r2SCAN meta-GGA predicts that CsO (Immm) has a calculated minimum vertical band gap of 2.203 eV.